## FeNbO3 (R-3, #148)
DFT-r2SCAN results
cell volume (hexagonal axes): 331.6 Å³
number of atoms in the cell: 30

## RuCuP (F-43m)
SCAN results
volume of the conventional unit cell (12 atoms): 159.9 Å³
volume per atom: 13.33 Å³

## HfS8Zr3 (R-3m, #166)
r²SCAN+rVV10 results
unit-cell volume (hexagonal axes): 838.8 Å³
number of formula units Z: 3

## Ba2SO (P4/mmm)
vdW-DF-C09 results
unit-cell volume: 108.9 Å³
number of formula units Z: 1

## PdPtIn2 (Fm-3m)
DFT-r2SCAN results
unit cell volume (16 atoms): 280.8 Å³
volume per atom: 17.55 Å³

## B3BeKN4 (Pmma, #51)
DFT-r2SCAN results
unit-cell volume (Z = 2): 243.2 Å³

## BaNiTe3 (Cmcm, #63)
DFT-r2SCAN results
unit cell volume (20 atoms): 573.2 Å³

## orthorhombic tridymite (O2Si) (C222_1, #20)
PET-OMAD-S (machine-learned potential) results
unit cell volume: 368.3 Å³
number of atoms in the cell: 24

## CIn6N2 (C2/m, #12)
DFT-r2SCAN results
unit-cell volume: 311.6 Å³
number of formula units Z: 2

## Co2Si2TiV (Pmn2_1, #31)
MACE-MPA-0 (machine-learned potential) results
conventional cell volume: 151.6 Å³
number of formula units Z: 2

## Cs4MgCdPb2 (C2/m)
SOGGA results
unit cell volume: 722.6 Å³
number of formula units Z: 2

## tetragonal Br5CsPb2
SCAN results
conventional cell volume (Z = 4): 1114 Å³